First-principles data

At the r2SCAN+SOC level, tetragonal ordered Hf₀.₅Zr₀.₅VGe (I4mm) shows a volume of the unit cell of 199.7 Å³ and a number of atoms in the cell of 12.

At the r2SCAN+D3(BJ) level, CdAt2 (R-3m) shows a volume of the unit cell (hexagonal axes) of 352.2 Å³, a number of formula units Z of 3 and a volume per atom of 39.13 Å³.

According to r²SCAN, cubic ScNi₄In (F4̄3m) has a volume of the unit cell (Z = 4) of 318.7 Å³.

According to r²SCAN, tetragonal Cu₂AlBSe₄ (I4̄) has a volume of the unit cell of 307.2 Å³ and a number of atoms in the cell of 16.

According to HSE06, tetragonal MgCu₂TiSe₄ (I4̄) has a volume of the unit cell (Z = 2) of 369.2 Å³.

At the r²SCAN level, LuSc2Hf6 (Cm) shows a volume of the unit cell of 837.0 Å³ and a number of atoms in the cell of 36.

At the PBE level, rock-salt AgCl (Fm3̄m) shows a volume of the unit cell of 176.6 Å³ and a number of atoms in the cell of 8.

At the SevenNet-l3i5 (machine-learned potential) level, tetragonal Ag₂CuSbTe₄ (I4̄2m) shows a volume of the unit cell (Z = 2) of 518.3 Å³.

At the MACE-MPA-0 (machine-learned potential) level, monoclinic Li₅SbO₅ (C2/m) shows a volume of the unit cell (Z = 2) of 222.8 Å³.

According to r2SCAN+D3(BJ), orthorhombic ordered Cs₀.₅Rb₀.₅S (Imm2) has a volume of the unit cell of 315.5 Å³ and a number of atoms in the cell of 8.

According to AM05, rhombohedral Zr₂BiAs (R3̄m) has a volume of the unit cell (hexagonal axes, Z = 3) of 274.4 Å³ and a volume per atom of 22.87 Å³.

According to PBEsol, cubic Na₃LiO₂ (Pn3̄m) has a volume of the unit cell of 153.9 Å³, a number of formula units Z of 2 and a volume per atom of 12.83 Å³.

At the r²SCAN level, orthorhombic LaY₂PdAl₃Si₂ (Amm2) shows a volume of the unit cell (Z = 2) of 366.7 Å³.

According to r²SCAN, tetragonal RuRh₂Pt (I4̄m2) has a volume of the unit cell (Z = 2) of 112.2 Å³.

According to LDA, tetragonal In₅SbAs₄ (I4/mmm) has a volume of the unit cell of 465.6 Å³ and a number of formula units Z of 2.

According to r²SCAN, rhombohedral Cd₄SSeTe₂ (R3m) has a volume of the unit cell (hexagonal axes) of 744.3 Å³ and a number of formula units Z of 3.